First-principles data

Q: What does DFT-LDA give for an isolated sheet of NbTe₂ [P6̄m2] (2 layers thick)?
A: The work function is 5.41 eV.

Q: What does r²SCAN give for the (041) facet of CeSiO [Cmcm]?
A: The work function is 3.57 eV.

Q: What does HSE06+D3(BJ) give for an isolated sheet of In₂Sb₂Se₃Te₃ [P1] (1 ML) (remark: doubtful)?
A: The work function is 5.56 eV.

Task: estimate the r²SCAN result for the (101̄7) facet of Ti₂Mo₂Tc₂Al [R3̄m].
Answer: work function 4.57 eV

Q: What does r²SCAN give for the (100) facet of skutterudite RhAs₃ (terminated by As over Rh)?
A: The work function is 4.86 eV.

Task: estimate the r²SCAN result for the (001) surface of Ra2Ge [Pnma].
Answer: work function 2.19 eV

Task: estimate the r2SCAN+rVV10 result for the (102) facet of BiTeSe₃ [P2₁/m] (terminated by Te over BiSe).
Answer: work function 4.85 eV

Q: What does r²SCAN give for the (031) surface of AuV2S4 [Imm2] (ending in S over Au, S and V)?
A: The work function is 5.55 eV.

Task: estimate the r²SCAN result for the (111) facet of epsilon-FeSi-type NiSi (terminated by Ni over 3 Si).
Answer: work function 4.52 eV
In experiments on NiSi (Pnma), the work function is 4.84 eV.

Q: What does r2SCAN+D4 give for the (011̄5) facet of Ge₃Te₄ [R3̄m]?
A: The work function is 4.60 eV.

Q: What does r²SCAN give for the (110) facet of Mn₅GeB₂ [I4/mcm] (terminated by B over Mn₄B₂)?
A: The work function is 4.69 eV.

Task: estimate the TASK result for the (100) facet of FePd₂Cu [I4/mmm] (d_slab = 3.9 Å).
Answer: work function 4.38 eV

Q: What does r²SCAN give for the (110) facet of A15 Mo₃Sn (terminated by Sn over Mo)?
A: The work function is 4.48 eV.

Task: estimate the r²SCAN result for the (10-12) surface of ScW4C5 [P63/mmc].
Answer: work function 4.89 eV

Q: What does r²SCAN give for a (110) film of Ta2NbRu2Cu (about 8 Å thick)?
A: The work function is 4.43 eV.

Q: What does GGA-PBEsol give for the (010) surface of Sn6AsTe3S2 [C2/m] (19.1 Å film)?
A: The work function is 4.53 eV.

Q: What does r²SCAN give for the (010) facet of BaMg₅Tl₂ [Immm]?
A: The work function is 3.35 eV.

Q: What does r²SCAN give for the (010) facet of Y₄C₅ [Pbam] (terminated by a half-occupied layer of Y over C and Y)?
A: The work function is 3.22 eV.

Q: What does r²SCAN give for the (101̄0) facet of WB₄ [P6₃/mmc]?
A: The work function is 5.37 eV.

Q: What does r²SCAN give for the (110) facet of La₃PdZn [C2/m] (d_slab = 10.4 Å)?
A: The work function is 2.82 eV.

Q: What does r²SCAN give for the (103) facet of CePd₂Al₂ [P4/nmm]?
A: The work function is 3.84 eV.

Task: estimate the r²SCAN result for the (100) surface of ScTi2N [Cmmm].
Answer: work function 3.74 eV

Q: What does r²SCAN give for the (0001) facet of MnFeGe [P3̄m1] (terminated by a half-occupied layer of Mn over Ge)?
A: The work function is 3.68 eV.

Q: What does HSE give for the (100) facet of Ag₂In₃ [C2/m] (d_slab = 4.5 Å)?
A: The work function is 4.13 eV.